First-principles data

r2SCAN gives L12 Ni3Sn (Pm-3m) a scattering efficiency of the most intense Raman band of 0 ×10⁻⁹ per cm per sr and a total Raman scattering efficiency of 0 ×10⁻⁹ per cm per sr. r2SCAN predicts that orthorhombic Ag2S (silver sulfide) (Ama2, orthorhombic) has an energy above the ground-state hull of 40 meV per atom, a cohesive energy Ec of 2.98 eV atom⁻¹ and a D_calc of 6.10 g cm⁻³. As measured, Ag2S (P21/c) has a cohesive energy of 3.03 eV per atom (heats of formation). As measured, Ag2S (acanthite (Ag2S III, monoclinic), P21/c) has a density of 7.248 g/cm³ (298 K, X-ray diffraction). r²SCAN+rVV10 gives C26H32N8O6S2 (P-1) an average atomic basin volume of carbon from Bader analysis of 9.6 Å³, an average atomic basin volume of hydrogen from Bader analysis of 5.9 Å³, an average atomic basin volume of oxygen from Bader analysis of 16.2 Å³, an average atomic basin volume of nitrogen from Bader analysis of 15.7 Å³ and an average atomic basin volume of sulfur from Bader analysis of 5.8 Å³. HSE06 gives tetragonal CsAmCl3 (P4/mbm, tetragonal) a calculated band-gap energy of 2.15 eV. r2SCAN predicts that tetragonal Mg3Ag4Zn4 (I4/mmm, tetragonal) has a ħω_p (intraband, unscreened) of 7.63 eV, a smallest principal Drude plasma energy ħω_p of 7.07 eV, a ħω of the lowest plasmon of 9.40 eV, a −ε1/ε2 at 633 nm of 0.60, a solar absorptivity of the opaque material of 22 % and a visible light transmission (VLT) through a 10 nm film of 21 %. r2SCAN predicts that La2ZnSn (Fm-3m) has a mean Bader effective charge QB of La of 1.21 e, a mean Bader effective charge QB of Zn of -0.83 e and a mean Bader effective charge QB of Sn of -1.59 e. r2SCAN gives HfZrO4 (P21) a Hf RMS displacement per axis at 298 K of 0.053 Å, a Zr RMS displacement per axis at 298 K of 0.054 Å and an O RMS displacement per axis at 298 K of 0.069 Å. r2SCAN gives orthorhombic ScPd2Si (Cmcm, orthorhombic) an unsigned quadrupole coupling constant (QCC) of Pd of 95.6 MHz, a max. NQR freq. (Pd) of 27.9 MHz, a zz component of the Si electric-field-gradient tensor in its principal axis system of -1.06 ×10²¹ V/m² and an EFG asymmetry parameter η at the Si site of 0.96. r²SCAN+U gives CuZnCoF6 (C2/c) a maximum phonon frequency of 523 cm-1, an ωLO,max at Γ of 523 cm-1, a phonon band centre of 264 cm-1, a Debye temp. (from avg. phonon frequency) of 506 K, a largest gap in the vibrational density of states (VDOS) of 0 cm-1 and a zero-point energy (ZPE) of 49.0 meV per atom. r²SCAN+rVV10 gives a film of Cr(110) on PbWO4(001) (remark: this method failed a lab check: a work of adhesion's change between two substrates) a work of separation of 1.50 J m-2, a work of adhesion (limited to the metal's work of cohesion) of 1.50 J m-2 and an angle of contact of 121 degrees. r2SCAN predicts that 2H-AuAlO2 (P6_3/mmc, hexagonal) has a specific heat capacity at constant volume cV (T = 298 K) of 0.287 J/(g K). optPBE-vdW predicts that rhombohedral Pb3Zn2STe4 (R3m, rhombohedral) has a cell volume per atom of 31.8 Å3/atom.